Computed values

According to WC, Ti3Ru [Fm-3m, No. 225] (remark: other calculations of this phase find no net moment) has a magnetic moment of 2.04 μB/formula unit.
At the DFT-PBE level, Mn2CoO3 [Immm, No. 71] (remark: another spin order may be lower) shows a total magnetic moment of 11.48 μB/formula unit.
At the DFT-PBEsol level, CsK2CeCl6 [R3] (remark: another spin order may be lower) shows a net moment per formula unit of 1.0 μB.
At the r2SCAN0 level, BaY2F8 [C2/m] shows a total spin moment of 0.00 μB per formula unit.
According to DFT-PBEsol, Hf2Ir5AlB2 [P4/mbm, No. 127] has a net magnetic moment of 0.00 μB per formula unit.
According to DFT-r2SCAN, Cu6Mg3Zn4Al4Se16 [P1] has a net moment m per formula unit of 0.00 μ_B.
According to r2SCAN+U, MnAlZrO5 [Pbam] has a total magnetic moment per formula unit of 0.00 μB.
At the N12 level, Co5In2Ni [R3m, No. 160] (remark: another spin order may be lower) shows a magnetic moment of 7.79 μB per formula unit.
At the r2SCAN+rVV10 level, InAl4As5 [I-4] shows a total magnetic moment of 0.00 μB/formula unit.
At the DFT-PBE level, Re11MnSi4 [Amm2] (remark: another spin order may be lower) shows a magnetic moment of 1.95 μB per formula unit.
According to r2SCAN+U+rVV10, Na3Cr4F12 [R-3, No. 148] has a net moment of 15.00 μB/formula unit.
According to rev-vdW-DF2, NdOI [P4/nmm, No. 129] (remark: other calculations of this phase find no net moment) has a magnetic moment of 3.0 μB/formula unit.
According to DFT-PBEsol, Ba2Ca13Pt6In3 [C2/m, No. 12] has a total magnetic moment of 0.00 μB/formula unit.
At the r2SCAN+U level, MnV4O5 [Cmc21, No. 36] shows a net magnetic moment of 0.00 μB per formula unit.
At the DFT-r2SCAN level, Zr2GaC [P63/mmc] shows a magnetic moment of 0.00 μB per formula unit.
According to r2SCAN+rVV10, MgAg6Sn [P-6m2, No. 187] has a total magnetic moment per formula unit of 0.00 μB.
At the rev-vdW-DF2 level, LiAgCl4 [C2/c, No. 15] shows a magnetic moment per formula unit of 0.00 μB.
At the r2SCANh level, In2Ti2O7 [C2/m, No. 12] shows a net moment m per formula unit of 0.00 μ_B.
At the r2SCAN+U level, K2NiF5 [Cmmm, No. 65] shows a magnetic moment per formula unit of 0.00 μB.
At the DFT-r2SCAN level, trimanganese carbide [I-42m, No. 121] shows a total magnetic moment of 0.00 μB per formula unit.
At the r2SCAN+U level, Al3TiO6 [P1, No. 1] shows a total magnetic moment of 0.00 μB per formula unit.
At the r2SCAN+rVV10 level, Cs2U3S8 [C2/m, No. 12] shows a net moment of 2.00 μB/formula unit.
According to r2SCAN+U, CuMgFeO3 [C2/m, No. 12] has a total spin moment of 0.00 μB per formula unit.
At the r2SCAN+U level, LaBiO3 [P4/nmm] shows a total spin moment of 0.00 μB/formula unit.
At the DFT-HSE06 level, BaLa2O4 [Pnma, No. 62] shows a magnetic moment of 0.00 μB/formula unit.
According to SCAN, La3TiO6 [P-62m, No. 189] (remark: another spin order may be lower) has a magnetic moment of 0.73 μB/formula unit.
At the DFT (LDA) level, TiFe2Ga [Fm-3m] shows a net magnetic moment of 0.85 μB per formula unit.
At the DFT-r2SCAN level, CaIr4Sn2Sb10 [P1, No. 1] shows a magnetic moment per formula unit of 0.00 μB.
According to DFT-r2SCAN, Tb3Pt2Si3 [Cmcm] (remark: 4f moments left out) has a total magnetic moment of 0.00 μB per formula unit.
According to DFT-r2SCAN, MgHf2N3 [P-3m1] has a total spin moment of 0.00 μB/formula unit.
According to DFT-r2SCAN, WVS4 [P-6m2, No. 187] (remark: another spin order may be lower) has a magnetic moment of 0.95 μB/formula unit.
At the DFT-r2SCAN level, Ba4Nb2WMoO12 [I41/amd] shows a net moment m per formula unit of 0.00 μ_B.